Computed values

When N vacancy in Ca3PN (space group Pm-3m) is calculated with r²SCAN with HSE06 band edges (remark: further charges may be stable; The perfect crystal gains by a distortion that a defect or a carrier set off in another calculation, so it is probably unstable at 0 K, and these numbers are for the undistorted form), the E_ZPL (hole capture, initial charge +1) is 0.91 eV, the lattice relaxation energy for hole capture by the +1 charge state is 0.38 eV, the ⟨ħω⟩ (h⁺ capture, initial q = +1) is 44 meV, the lower-bound Huang-Rhys factor for capture of a hole by the defect with charge +1 is 8.7, the ΔEb (classical, nonradiative hole capture, q = +1) is 0.19 eV and the emission peak energy for radiative hole capture in charge state +1 is 0.53 eV.

When Co2PdSi2 (space group P3m1, #156) is calculated with PBEsol+DMFT, the maximum long-time d-shell magnetic moment in the paramagnetic phase is 1.850 μ_B and the maximum instantaneous local moment of a d shell is 1.964 μ_B.

When Zr5Pt3 (space group P-4m2, #115) is calculated with r2SCAN meta-GGA, the DOS near EF (about ±0.2 eV) is 0.696 states/eV per atom.

When KCuAl2Cl8 (space group R-3, #148) is calculated with r²SCAN+rVV10, the E_hull is 37 meV/atom, the E_coh is 3.65 eV/atom and the density is 2.54 g cm⁻³.

We ran r²SCAN+U on Sr3InCrO6 (space group R-3c, #167) (for T = 300 K) and found that its phononic part of the thermal conductivity for heat flow along the crystallographic a axis is 4.6 W/m·K, its lattice thermal conductivity along the b axis is 4.6 W/m·K and its phonon thermal conductivity parallel to c is 7.7 W/m·K.

We ran r2SCAN meta-GGA on Y3Mg9Rh2 (space group Immm, #71) and found that its Drude plasma frequency is 2.98 eV, its RMS Fermi velocity is 3.45 ×10⁵ m/s, its bulk resistivity × electron mean free path is 21.0 ×10⁻¹⁶ Ω m², its min. plasma freq. is 2.81 eV, its ħω_p (max) is 3.11 eV and its product of resistivity and electron mean free path along the most favourable axis is 19.3 ×10⁻¹⁶ Ω m².

We ran r2SCAN meta-GGA on Mg2RuSn (space group P63/mmc, #194) and found that its formation energy is -0.2 eV/atom.

When ZrFe4Si2 (space group Pnnm, #58) is calculated with r2SCAN meta-GGA, the saturation magnetization is 1.15 T and the degree of spin polarisation at the Fermi energy is -4 %.

When VPt3 in contact with CdTe(110) is calculated with r2SCAN meta-GGA, the areal energy density of the interface is 0.84 J/m^2.

We ran r2SCAN meta-GGA on La2Ir2Pt2P3 (space group I-4m2, #119) and found that its mean Bader effective charge QB of La is 1.66 e, its mean Bader effective charge QB of Ir is -0.44 e, its mean Bader effective charge QB of Pt is -0.75 e and its mean Bader effective charge QB of P is -0.31 e.

We ran r2SCAN meta-GGA on Mg3ZrAg4 (space group P4/mmm) and found that its imaginary part of the interband dielectric function at 3 eV is 8.7 and its imaginary part of the interband dielectric function at 5 eV is 3.3.

We ran r²SCAN+U on PdVF6 (space group P-1, #2) and found that its energy separation to the next valence band of the same spin is 0.40 eV.

We ran r2SCAN meta-GGA on the (110) surface of SnB4O7 (space group Pmn21) (ending in O over Sn, from the bulk band edges) and found that its VBM depth below vacuum is 6.5 eV.

We ran r2SCAN meta-GGA on YZrCu (space group C2/m, #12) and found that its Drude plasma frequency is 2.56 eV, its RMS Fermi velocity is 2.35 ×10⁵ m/s, its bulk resistivity × electron mean free path is 19.3 ×10⁻¹⁶ Ω m², its min. plasma freq. is 1.95 eV, its ħω_p (max) is 3.09 eV and its product of resistivity and electron mean free path along the most favourable axis is 14.8 ×10⁻¹⁶ Ω m².

When holes in ScPtP (space group Pnma, #62) is calculated with r²SCAN+SOC (remark: The undoped crystal's own electrons and holes change the coefficient by 10 μV/K or more up to 10²⁰ per cm³ at 300 K, up to 10²¹ at 600 K and up to 10²¹ at 900 K, and the second set's often at heavier doping and lower temperature too. Those values, of which some even have their sign reversed, hang on the overlap, and on giving electrons and holes the same relaxation time. r2SCAN can close a real gap. HSE06 gives these bands no gap), the peak thermoelectric power factor per relaxation time at 300 K is 2.8 ×10¹⁰ W/(m K² s), the peak thermoelectric power factor per relaxation time at 600 K is 9.8 ×10¹⁰ W/(m K² s) and the peak thermoelectric power factor per relaxation time at 900 K is 14 ×10¹⁰ W/(m K² s).

We ran r2SCAN meta-GGA on Nd2Fe2O3Se2 (space group I4/mmm, #139) (for T = 600 K) and found that its median mean free path (MFP) of heat-conducting phonons is 2.9 nm, its v_median of heat-carrying phonons is 2.4 km/s and its median phonon scattering time for heat-carrying modes is 1.7 ps.